Calculated properties

Y<sub>3</sub>Cu<sub>2</sub>Zn<sub>4</sub> in C2/m was studied in r2SCAN, where its absorption cross section per particle volume (C<sub>abs</sub>/V) for a small sphere immersed in water, 400 to 700 nm equals 38 μm²/μm³ and its absorption cross section per particle volume (C<sub>abs</sub>/V) for a small sphere immersed in water, 700 to 1350 nm equals 4.0 μm²/μm³.
Within r²SCAN+rVV10, Y<sub>4</sub>ZnTe<sub>3</sub> in Cmmm is found to have an absorption cross section per particle volume (C<sub>abs</sub>/V) for a small sphere immersed in water, 400 to 700 nm of 19 μm²/μm³ and an absorption cross section per particle volume (C<sub>abs</sub>/V) for a small sphere immersed in water, 700 to 1350 nm of 11 μm²/μm³.
Within r2SCAN, MgZn in Pm-3m is found to have an absorption cross section per particle volume (C<sub>abs</sub>/V) for a small sphere immersed in water, 400 to 700 nm of 8.2 μm²/μm³ and an absorption cross section per particle volume (C<sub>abs</sub>/V) for a small sphere immersed in water, 700 to 1350 nm of 0.80 μm²/μm³.
Pd<sub>7</sub>In in I4/mmm was studied in r2SCAN, where its absorption cross section per particle volume (C<sub>abs</sub>/V) for a small sphere immersed in water, 400 to 700 nm equals 17 μm²/μm³ and its absorption cross section per particle volume (C<sub>abs</sub>/V) for a small sphere immersed in water, 700 to 1350 nm equals 3.6 μm²/μm³.